Calculated properties

r2SCAN+U predicts that Zn3Fe2Al4O12 (C2/m) has a hole eff. mass (b direction) of 5.0 m₀ and a hole mass mh at 11 degrees from [10−1] of 10 m₀.
LDA predicts that CsK2InCl6 (R3) (+1% isotropic strain within the (0001) plane) has a calculated direct band gap of 3.736 eV.
r2SCAN predicts that La2TeSeHF (Imm2) has a highest zone-center phonon frequency of the computed cell of 936.9 1/cm and a mixing enthalpy with respect to P-6m2 La2TeSeH2 and P-6m2 La2TeSeF2 of 4.244 meV/atom.
r2SCAN gives Ti3VRh12 (P4/mmm) an average QTAIM atomic volume of Ti of 8.9 Å3, an average QTAIM atomic volume of V of 9.1 Å3 and an average QTAIM atomic volume of Rh of 15.4 Å3.
HSE06 gives FrTlMnCl4 (P2_1/m) a calculated direct band gap of 4.75 eV and a calculated band gap including spin-orbit coupling of 4.36 eV.
r2SCAN predicts that zinc antimonite (P4_2/mbc) has a phonon contribution to the Helmholtz free energy (T = 50 K) of 56 meV/atom, a phonon contribution to the Helmholtz free energy (T = 100 K) of 54 meV/atom, a phonon contribution to the Helmholtz free energy (T = 200 K) of 40 meV/atom, a phonon contribution to the Helmholtz free energy (T = 298 K) of 18 meV/atom, a phonon contribution to the Helmholtz free energy (T = 600 K) of -86 meV/atom and a phonon contribution to the Helmholtz free energy (T = 1000 K) of -281 meV/atom.
HSE06 with spin–orbit coupling predicts that holes in C10H18O4Pb (P-1) has an absolute Seebeck coefficient S(T = 300 K) at doping level N = 1e+18 cm⁻³ of 650 μV/K, an absolute Seebeck coefficient S(T = 300 K) at doping level N = 1e+19 cm⁻³ of 452 μV/K, an absolute Seebeck coefficient S(T = 300 K) at doping level N = 1e+20 cm⁻³ of 252 μV/K and an absolute Seebeck coefficient S(T = 300 K) at doping level N = 1e+21 cm⁻³ of 56 μV/K.
PBEsol+D3(BJ) predicts that InPS3Se (P1) has a CBM effective mass of 0.33 m₀.